Within PBE0, the (Zn_Al–Va_Al) defect complex in wurtzite AlN (remark: Zn_Al–v_Al(-4) may not be converged; Zn_Al–v_Al can rearrange into a lower defect; v_Al can rearrange into a lower defect) is found to have a binding energy ((Zn_Al–Va_Al)⁴⁻ from Zn_Al⁻ + Va_Al³⁻, positive if bound) of -1.44 eV. Within r²SCAN+rVV10, tetragonal Sr8O7 [P4/mmm, no. 123] is found to have a V/N of 18.6 Å^3/atom. C6H8N2S4 [P21/c] was studied in r²SCAN+rVV10, where its CBM effective mass equals 1.90 mₑ. Within r²SCAN with HSE06 band edges, the point defect Va_S in monoclinic MgBe2S3 [Cc, no. 9] (site 4a: 0.36 0.23 0.63) (remark: further charges may be stable) is found to have an emission FWHM at 300 K for hole capture in charge state +1 of 0.59 eV. the interface of InGaAs (In fraction 0.5) with InAlP (In fraction 0.9375) (substrate: InP(001)) was studied in HSE06 + SOC, where its conduction-band edge of In0.9375Al0.0625P above that of In0.5Ga0.5As equals 0.379 eV, its valence-band edge of In0.5Ga0.5As above that of In0.9375Al0.0625P equals 0.452 eV, its calculated band gap of In0.5Ga0.5As equals 0.652 eV and its calculated band gap of In0.9375Al0.0625P equals 1.483 eV. Within HSE06 hybrid DFT, the (100) surface of AgAlO2 [Pna21] (ending in O over AgAl, from the bulk band edges) is found to have a surface ionization potential (IP) of 6.88 eV. wurtz-stannite Cu2HgSiSe4 was studied in HSE06 + SOC, where its σ/τ at zero doping and T = 600 K equals 0.00020 ×10¹⁸ per Ω m s and its σ/τ at zero doping and T = 900 K equals 0.010 ×10¹⁸ per Ω m s. Within r²SCAN+rVV10, the (100) surface of o'-P2O5 [Pnma] is found to have a γ_surf of 0.38 J m⁻². Within r2SCAN meta-GGA, CaMgNiGe2 [I-4m2] is found to have a bulk modulus B0 of 76 GPa. monoclinic SrIn2Sn [P21/m, no. 11] was studied in r2SCAN meta-GGA, where its bulk modulus B0 equals 36 GPa. 2H-BaNiO3 [P63/mmc] was studied in r²SCAN+U, where its G-modulus equals 29 GPa and its elastic modulus (E) equals 80 GPa. Within r2SCAN meta-GGA, tetragonal Ti3ZnAl2 [P4/mmm, no. 123] is found to have a volume scaling exponent of the magnetic moment of 0.84 and an incompressibility K of 118 GPa. Within DFT (PBEsol), Ag2ZnSnS2Te2 [Ama2] is found to have a ρ of 5.637 g/cc, a mean nearest-neighbour distance of 2.477 Å, an a-axis length of 8.221 Å, a b-axis lattice constant of 8.583 Å and a cell parameter along the c axis of 12.01 Å. Within r²SCAN+U, monoclinic RbPb2NpI8 [P2/m, no. 10] is found to have a V/N of 47.8 Å^3/atom. Ba8PtIn2 [C2/m] was studied in r2SCAN meta-GGA, where its calculated band gap with SOC equals 0.00 eV. Within r²SCAN+rVV10, monoclinic SnPt3S8 [C2/m, no. 12] is found to have a calculated direct gap Eg,dir of 1.208 eV. hexagonal CsZnAs [P63/mmc, no. 194] was studied in DFT-LDA, where its hole conductivity effective mass (directional harmonic mean) equals 0.087 mₑ, its arithmetic mean of the Voigt and Reuss shear moduli equals 24.57 GPa, its E_VRH equals 60.66 GPa, its elastic constant C11 equals 94.74 GPa and its elastic constant C12 equals 30.60 GPa. cubic ordered Zr0.5Ti0.5Fe2 [F-43m, no. 216] was studied in r²SCAN + SOC, where its orbital magnetic moment of zirconium with spins along the a axis equals -0.010 μB, its orbital magnetic moment of titanium with spins along the a axis equals -0.020 μB and its orbital magnetic moment of iron with spins along the a axis equals 0.036 μB. the interface of Al0.1875Ga0.8125As0.75Sb0.25 with GaAs (substrate: GaAs(001)) was studied in HSE06 + SOC, where its conduction-band edge of GaAs above that of Al0.1875Ga0.8125As0.75Sb0.25 equals -0.176 eV, its valence-band edge of Al0.1875Ga0.8125As0.75Sb0.25 above that of GaAs equals 0.290 eV, its calculated band gap of Al0.1875Ga0.8125As0.75Sb0.25 equals 1.190 eV and its calculated band gap of GaAs equals 1.304 eV. Within r²SCAN+rVV10 with HSE06 band edges, Sn on In's site in ZnIn2Te3Se [P1] (site 1a at 0.24 0.76 0.48) is found to have a ZPL (h⁺ capture at q = 0) of 1.06 eV, a reorganization energy for hole capture by the q = 0 defect of 0.34 eV, a mean phonon energy of the q → q + 1 hole-capture transition with q = 0 of 15 meV, a lower bound on the electron–phonon coupling strength (Huang–Rhys S) for hole capture at defect charge 0 of 22.5, a classical barrier height Eb for nonradiative h⁺ capture at q = 0 of 0.37 eV and a photoluminescence peak energy for radiative recombination of a valence-band hole with the defect in charge state 0 of 0.72 eV. tetragonal VNi15Si4 [P4/mmm, no. 123] was studied in r2SCAN meta-GGA, where its reflectance at a wavelength of 450 nm equals 61 %, its reflectance at a wavelength of 550 nm equals 68 %, its reflectance at a wavelength of 633 nm equals 69 % and its reflectance at a wavelength of 650 nm equals 69 %. orthorhombic Tl2CuBrCl3 [Cmmm, no. 65] was studied in r²SCAN+U+rVV10, where its thallium 6s occupation number per atom equals 1.9, its mean energy of the filled thallium 6s states measured from the valence band edge equals -3.82 eV, its thallium 6p occupation number per atom equals 0.8, its copper 3d occupation number per atom equals 9.4, its mean energy of the filled copper 3d states measured from the valence band edge equals -3.89 eV and its bromine 4p occupation number per atom equals 5.4. Within r²SCAN with HSE06 band edges, the point defect Va_Ag in monoclinic Ag2SO3 [P21/c, no. 14] (atomic position 4e: 0.07, 0.02, 0.2) (remark: further charges may be stable) is found to have a number of unpaired electrons in the 0 charge state of 1 and a number of unpaired electrons in the -1 charge state of 0.00. Within r²SCAN+rVV10, monoclinic Cd3AsI3 [Pm, no. 6] is found to have a NN Cd–As separation of 2.54 Å and a NN Cd–I separation of 2.81 Å.